At the r²SCAN level, Ti2Fe2Ir2InGa (P-4m2, No. 115) shows a N(EF) with SOC of 0.36 per eV per atom.
At the r2SCAN+U level, K6Co2O7 (P21/c) shows a dE_g/dP of -15.1 meV/GPa, a calculated ∂Eg/∂(ln V) of 0.58 eV, a calculated V(∂Eg^dir/∂V) of 0.64 eV, a normalized volume derivative of the magnetic moment, (V/M)(dM/dV) of 0.05 and a modulus of hydrostatic compression of 38.5 GPa.
According to r2SCAN+rVV10, NaTlCeCl6 (P-31c, No. 163) has a Vzz(Ce) of 0.44 ×10²¹ V/m², an EFG asymmetry parameter η at the Ce site of 0.00, a Vzz(Cl) of 4.02 ×10²¹ V/m², an EFG asymmetry parameter η at the Cl site of 0.58, an absolute value of eQV_zz/h at the chlorine nucleus of 7.94 MHz and a Cl NQR frequency ν_NQR (highest line) of 4.19 MHz.
According to r²SCAN, SrIn3 (P63/mmc, No. 194) has a one-dimensional rms displacement of Sr atoms at 298 K of 0.139 Å and a one-dimensional rms displacement of In atoms at 298 K of 0.149 Å.
According to r²SCAN, Ta2Be (I4/mcm) has a N(EF) with SOC of 0.59 per eV per atom and a cohesive energy with SOC of 6.47 eV atom⁻¹.
According to r²SCAN, SrAl2S4 (Cccm) has a one-dimensional rms displacement of Sr atoms at 0 K of 0.047 Å, a one-dimensional rms displacement of Al atoms at 0 K of 0.052 Å and a one-dimensional rms displacement of S atoms at 0 K of 0.054 Å.
According to r²SCAN, Zr3Cu2Ga4 (C2/m, No. 12) has a Re εr at 633 nm wavelength of 4.9 and an imaginary permittivity ε″ at 633 nm of 16.
At the r2SCAN+rVV10 level, C16H8O8Th (C2/c, No. 15) shows an average partial charge on thorium by Bader partitioning of 2.99 e, an average partial charge on hydrogen by Bader partitioning of 0.09 e, an average partial charge on carbon by Bader partitioning of 0.41 e and an average partial charge on oxygen by Bader partitioning of -1.28 e.
According to HSE06, RaCr2Bi2 (I4/mmm, No. 139) (at 1.5 GPa) has a near-Fermi-level density of states (DOS, window half-width ≈ 0.2 eV) of 0.324 states/eV per atom and a largest local spin magnetic moment μ_spin of 3.993 Bohr magnetons.
According to PET-MAD-S 1.6 (machine-learned potential), Pb4SeS2Te (C2/m, No. 12) has a ΔHf of -0.63 eV atom⁻¹.
According to r2SCAN + spin-orbit coupling, TiCo5 (Cmmm, No. 65) has a spin-only saturation magnetization μ₀M_s of 1.17 T.
At the r²SCAN level, SrCaSiO4 (P21/m) shows a ΔE_hull of 48 meV atom⁻¹, a cohesive energy of 6.11 eV atom⁻¹ and a mass density of 3.74 g/cm^3. When SrCaSiO4 (α'L, Pna21) is measured, the density is 3.946 g/cm³ (X-ray density).